Computed values

Ag10NiPdSn4 (Fmm2) | PET-OMat-S (machine-learned potential) | unit-cell volume (Z = 4) 1189 Å³ | volume per atom 18.58 Å³
Hg3Bi2S2Cl8 (C2/m) | rev-vdW-DF2 | unit-cell volume (Z = 2) 808.6 Å³
Hg<sub>2</sub>SSe (Cm) | PET-OMAD-S (machine-learned potential) | unit-cell volume 432.2 Å³ | number of atoms in the cell 16
Nb<sub>3</sub>VCr<sub>2</sub>Co<sub>2</sub> (Fmm2) | DFT-r2SCAN | unit-cell volume (Z = 4) 440.2 Å³